First-principles data

We ran PET-OMat-S (machine-learned potential) on Y4GaPS2 [P2/m, #10] and found that its lowest q = 0 optical phonon frequency ν_opt (minus sign if imaginary) is 96.07 cm⁻¹.
When TiWAs4 [Cm, #8] is calculated with r2SCAN meta-GGA (remark: metallic, and in good metals electrons carry most of the heat), the Pugh ratio (K/G) is 1.32, the longitudinal wave speed c_L is 5.60 km s⁻¹, the transverse sound velocity is 3.44 km s⁻¹, the Debye velocity is 3.79 km s⁻¹, the Debye temperature is 437 K and the minimum lattice thermal conductivity κ_min is 1.0 W/mK.
When Li4TeSeS4 [C2/m] is calculated with HSE06 hybrid DFT, the Li-site bond distance averaged over the first neighbor shell is 3.081 angstrom.
We ran r2SCAN meta-GGA on Zr7Ta [Fm-3m, #225] and found that its mean Bader basin volume V_Bader of Zr is 21.0 Å3 and its mean Bader basin volume V_Bader of Ta is 32.3 Å3.
When ordered Ga0.75Al0.25Se0.75S0.25 [P3m1, #156] ((0001)-plane biaxial strain: +0.75%) is calculated with SCAN+rVV10, the calculated direct band gap is 1.467 eV.
When MgIr7 [Fm-3m, #225] is calculated with r2SCAN meta-GGA, the Ir 5d partial density of states at the Fermi level per eV per Ir atom is 0.78.
When MgTe6O13 [R-3, #148] is calculated with r2SCAN meta-GGA, the shear modulus G is 35 GPa and the modulus of elasticity in tension is 84 GPa.
When PtCu2Sn8 [C2/m, #12] is calculated with r2SCAN meta-GGA, the plasma energy ħω_p is 4.12 eV, the square root of the mean-square Fermi velocity is 7.19 ×10⁵ m/s, the resistivity–mean free path product (ρλ) is 22.0 ×10⁻¹⁶ Ω m², the ħω_p,min is 3.75 eV, the maximum plasma frequency is 4.72 eV and the resistivity × MFP along the best axis is 17.8 ×10⁻¹⁶ Ω m².
When a-Ge16Se75S9 is calculated with r2SCAN+rVV10 (remark: a learned potential made the glass; its conductivities tend to be high), the amorphous limit of thermal conductivity (Cahill–Pohl) at room temperature is 0.23 W/mK, the Cahill–Pohl κ_min in the high-temperature limit is 0.23 W/mK, the v_L is 2.05 km s⁻¹ and the transverse elastic wave velocity is 1.04 km s⁻¹.
We ran r2SCAN+SOC on electrons in Na2CdSnS4 [I-4] and found that its maximum power factor divided by relaxation time at room temperature is 2.3 ×10¹⁰ W/(m K² s), its maximum power factor divided by relaxation time at 600 K is 6.0 ×10¹⁰ W/(m K² s) and its maximum power factor divided by relaxation time at 900 K is 10 ×10¹⁰ W/(m K² s).
When LaRh3 [R-3m] is calculated with r2SCAN meta-GGA, the CIELAB lightness L* is 84, the redness (a*) is 2, the color parameter b* is 5 and the chroma C* is 5.
When tetragonal BaWO4 is calculated with revPBE+D3, the E_form is -2.61 eV/atom. When it is measured, the formation enthalpy is -407 kcal/mol, or -2.94 eV/atom (298 K).
We ran r2SCAN+U on Ca2NiRhO6 [C2/m, #12] and found that its incompressibility is 150 GPa.
We ran r2SCAN+rVV10 on Tl2NpI4Br2 [C2/m, #12] and found that its E_hull is 31 meV per atom, its cohesive energy of the solid is 3.14 eV/atom, its mass density is 6.21 g/cm3 and its formation energy per atom including spin-orbit coupling is -1.046 eV/atom.
When CaAl3Au4 [P4/mmm, #123] (fixed CaMg3Au4 cell) is calculated with DFT-LDA, the calculated E_g is 0.00 eV.
When amorphous Al54Mg24Si17B5 oxide is calculated with r2SCAN+rVV10 (remark: a learned potential made the glass), the vibrational specific heat (harmonic, T = 500 K) is 1.03 J/g·K and the vibrational specific heat (harmonic, T = 600 K) is 1.09 J/g·K.
We ran the study of doping limits (r2SCAN, against HSE06's band edges) on ordered Ge0.5Si0.5 [P-6m2, #187] and found that its p-type Fermi-level pinning energy above the valence-band maximum is -1.72 eV and its n-type Fermi-level pinning position below the conduction band edge is -0.68 eV.
We ran r2SCAN meta-GGA on Gd2Si2O7 [P21/c] (at 600 K) and found that its Λ_median of heat-carrying phonons is 10 nm, its median speed of heat-carrying phonons is 2.5 km s⁻¹ and its median relaxation time τ of the heat carriers is 3.4 ps.
When RbY3F10 [Fm-3m, #225] (temp. 600 K) is calculated with r2SCAN meta-GGA, the cubic anharmonic force as a percentage of the harmonic force at classical thermal displacements is 25, the percentage of the inverse lifetime of heat-carrying phonons due to four-phonon collisions is 14 and the percentage contribution of tunneling to thermal conductivity is 33.
We ran r2SCAN+rVV10 on hexagonal BaAgP(10-10)/cubic Th3P4(100) and found that its ideal work of separation (W_sep) is 1.33 J/m^2, its minimum distance across the interface d_min is 2.54 angstrom and its interfacial dipole energy is 0.36 eV.
When neutral Te on the S site (site 6 of 7) in ordered TiMoS3.5Te0.5 [P3m1, #156] (cell size N_atoms = 36) is calculated with r2SCAN+D3(BJ) (remark: doubtful), the total magnetic moment per cell is 2.476 μ_B.
When MnCoIn [I4mm, #107] is calculated with DFT (PBEsol) (remark: without LO-TO splitting), the highest optical phonon frequency at Γ is 248 cm⁻¹.
When Nb substituting for Mo in 2H-MoTe2 is calculated with r2SCAN+rVV10 with HSE06 band edges, the acceptor level (1-/0) above E_v is 0.08 eV and the acceptor level (1-/0) below E_c is 1.11 eV.
We ran r2SCAN meta-GGA on Ti2W [P-3m1, #164] and found that its shear modulus G is 52 GPa and its modulus of elasticity in tension is 141 GPa.
We ran r2SCAN+U on K2FeF5·H2O [C2/c, #15] and found that its 1s orbital population per H atom (occupied states) is 0.3, its occupied H 1s band centre relative to the VBM is -6.75 eV, its 2p orbital population per F atom (occupied states) is 5.7 and its occupied F 2p band centre relative to the VBM is -1.95 eV.
When an InSe/WSTe heterobilayer is calculated with r2SCAN+rVV10 with HSE06 band edges, the CBO (InSe relative to WSTe) is -1.019 eV.
When F-43m BAs(111)B on Cm ScAl3N4(010) [wurtzite (11-20)] is calculated with r2SCAN+rVV10 with HSE06 band edges, the VBO (BAs relative to ScAl3N4) is 2.93 eV and the CBO (BAs relative to ScAl3N4) is -0.35 eV.
When LiTaSe3 [R3c, #161] is calculated with DFT (PBEsol) (remark: doubtful: the cells may differ in a second way, such as a distortion that only some of them made, so their differences needn't come from the stated change), the lowest q = 0 optical phonon frequency ν_opt (minus sign if imaginary) is 45.11 cm⁻¹ and the orientationally averaged electronic relative permittivity ε_r,∞ is 21.19.
We ran r2SCAN+SOC on MnCo2NiGa4 [R-3m, #166] and found that its cobalt orbital moment m_orb for S ∥ c is 0.050 μ_B, its nickel orbital moment m_orb for S ∥ c is 0.013 μ_B, its local orbital moment on Co for spin quantisation along the a axis is 0.053 μ_B and its local orbital moment on Ni for spin quantisation along the a axis is 0.013 μ_B.
We ran r2SCAN meta-GGA on open-framework Si (Si24) (temp. 300 K) and found that its median speed of heat-carrying phonons along the highest-κ direction is 3.8 km s⁻¹ and its κ-weighted median phonon lifetime for transport along the most conductive direction is 59 ps.
We ran r2SCAN meta-GGA on Fe2Pu3N6 [I4/mmm, #139] and found that its Fe–N nearest-neighbor distance is 1.81 angstrom and its Pu–N nearest-neighbor distance is 2.27 angstrom.
We ran r2SCAN+SOC on mobile electrons in Sr3TiO5 [I4/mcm, #140] and found that its maximum power factor divided by relaxation time at room temperature is 10 ×10¹⁰ W/(m K² s), its maximum power factor divided by relaxation time at 600 K is 23 ×10¹⁰ W/(m K² s) and its maximum power factor divided by relaxation time at 900 K is 29 ×10¹⁰ W/(m K² s).